Simulation summary

| formula | space group | case | method | calculated band gap E_g [eV] |
|---|---|---|---|---|
| KH | Fm-3m | - | r2SCAN0 | 5.46 |
| monoclinic Ba₂SrCa₂Ge₂N₆ | C2/c | - | r2SCANh | 2.59 |
| Hf4FePt | P4/mcc | (101) surface, 6.3 Å film | GGA-PBEsol | 0.00 |
| triclinic C₃₀H₂₂Cl₂CuN₂O₁₂ | P-1 | - | r2SCAN+rVV10 | 2.00 |